First-principles data

We ran PET-OMAD-S (machine-learned potential) on GeSi₄ (Imma) and found that its softest optical mode frequency at q = 0 (negative if unstable) is 76.99 cm^-1, its mean coefficient of linear thermal expansion at room temperature is 1.686 ppm/°C, its thermodynamic Grüneisen parameter γ_th at room temperature is 0.252, its constant-pressure heat capacity at room temperature is 103.50 J/(mol K) and its entropy at 298.15 K is 117.05 J/(mol K).

We ran r2SCAN meta-GGA on SnRh₆Hf (P4/mmm) and found that its hull distance is 1 meV/atom, its E_coh is 5.82 eV atom⁻¹, its Fermi-level density of states is 0.68 per eV per atom, its unrenormalized Sommerfeld coefficient γ_0 is 12.80 mJ/(mol K²), its mass density is 12.59 g/cm3 and its E_form (SOC) is -0.531 eV atom⁻¹.

When Bi₄Sr₂Sb (Fmmm) is calculated with r2SCAN+rVV10, the hull distance is 109 meV/atom, the E_coh is 2.95 eV atom⁻¹, the Fermi-level density of states is 0.52 per eV per atom, the unrenormalized Sommerfeld coefficient γ_0 is 8.61 mJ/(mol K²), the mass density is 7.92 g/cm3 and the E_form (SOC) is -0.544 eV atom⁻¹.

When Ir₂LaCa₂ (Immm) is calculated with r2SCAN meta-GGA, the hull distance is 59 meV/atom, the E_coh is 4.95 eV atom⁻¹, the Fermi-level density of states is 0.48 per eV per atom, the unrenormalized Sommerfeld coefficient γ_0 is 5.60 mJ/(mol K²), the mass density is 8.24 g/cm3 and the E_form (SOC) is -0.459 eV atom⁻¹.

When InPd₂La₂ (Cmmm) is calculated with r2SCAN meta-GGA, the hull distance is 22 meV/atom, the E_coh is 4.57 eV atom⁻¹, the Fermi-level density of states is 0.61 per eV per atom, the unrenormalized Sommerfeld coefficient γ_0 is 7.15 mJ/(mol K²) and the mass density is 7.90 g/cm3.

When GaLuN₂ (Pna2₁) is calculated with r2SCAN, harmonic, the entropy of lattice vibrations at 298 K at the r2SCAN level is 85.2 J/(mol K), the r2SCAN maximum zone-center phonon frequency without the nonanalytic correction is 663 cm^-1, the largest-magnitude imaginary frequency in the r2SCAN phonon spectrum (shown as negative, 0 if none) is 0 cm^-1, the lowest optical phonon frequency ω_opt(Γ) in r2SCAN (< 0 if imaginary) is 87 cm^-1, the mode-averaged phonon frequency ω_avg from the r2SCAN meta-GGA is 351 cm^-1 and the ZPVE (r²SCAN) is 65.3 meV/atom.

We ran PET-MAD, harmonic, on a structure that the potential relaxed and DFT didn't on InBS₃ (P6₁) and found that its first phononic band gap edge ratio from a machine-learned interatomic potential (upper/lower, 1 when there is no gap) is 1.09, its ZPE (MLIP) is 57.1 meV/atom and its vibrational contribution to the entropy at T = 298 K (ML potential) is 118.0 J/(mol K).

When CrFe2Rh9 (P4/mmm) is calculated with r2SCAN meta-GGA, the hull distance is 9 meV/atom, the E_coh is 5.27 eV atom⁻¹, the Fermi-level density of states is 0.82 per eV per atom, the unrenormalized Sommerfeld coefficient γ_0 is 23.3 mJ/(mol K²) and the mass density is 11.17 g/cm3.

We ran r2SCAN meta-GGA on RuAsP (P2/m) and found that its entropy of lattice vibrations at 50 K is 2.4 J/(mol K), its entropy of lattice vibrations at 100 K is 14.7 J/(mol K), its entropy of lattice vibrations at 200 K is 45.3 J/(mol K), its entropy of lattice vibrations at 298 K is 69.9 J/(mol K), its entropy of lattice vibrations at 600 K is 118.5 J/(mol K) and its entropy of lattice vibrations at 1000 K is 156.0 J/(mol K).

We ran r2SCAN meta-GGA on SnCaBa (P4/nmm) and found that its isochoric heat capacity C_V at T = 50 K is 40.2 J/(mol K), its isochoric heat capacity C_V at T = 100 K is 61.2 J/(mol K), its isochoric heat capacity C_V at T = 200 K is 70.8 J/(mol K), its isochoric heat capacity C_V at T = 298 K is 72.9 J/(mol K), its isochoric heat capacity C_V at T = 600 K is 74.4 J/(mol K) and its isochoric heat capacity C_V at T = 1000 K is 74.7 J/(mol K).

When AlHf₂Sc₂ (Cmcm) is calculated with r2SCAN meta-GGA, the hull distance is 72 meV/atom, the E_coh is 5.03 eV atom⁻¹, the Fermi-level density of states is 0.80 per eV per atom, the unrenormalized Sommerfeld coefficient γ_0 is 9.45 mJ/(mol K²), the mass density is 7.35 g/cm3 and the E_form (SOC) is -0.155 eV atom⁻¹.

When IrV₂Nb (P4₂/mmc) is calculated with r2SCAN meta-GGA, the hull distance is 84 meV/atom, the E_coh is 6.18 eV atom⁻¹, the Fermi-level density of states is 0.56 per eV per atom, the unrenormalized Sommerfeld coefficient γ_0 is 5.28 mJ/(mol K²), the mass density is 10.89 g/cm3 and the E_form (SOC) is -0.463 eV atom⁻¹.

We ran r2SCAN meta-GGA on Zn₂Rh₃Si (Cmmm) and found that its hull distance is 0.0 meV/atom, its E_coh is 4.68 eV atom⁻¹, its Fermi-level density of states is 0.22 per eV per atom, its unrenormalized Sommerfeld coefficient γ_0 is 3.18 mJ/(mol K²) and its mass density is 9.98 g/cm3.

We ran PBEsol+DMFT on AgV (P4/nmm) (at 16 GPa) and found that its linear specific heat coefficient γ is 6.812 mJ/(mol K²).

We ran r2SCAN meta-GGA on amorphous Co₇₁B₁₆Nb₁₃ (remark: a learned potential made the glass) and found that its vibrational entropy at 300 K is 3.19 k_B per atom and its zero-point vibrational energy is 45.2 meV/atom.

When NiTa₇ (Pm3̄) is calculated with PBEsol+DMFT, the linear specific heat coefficient γ is 30.960 mJ/(mol K²).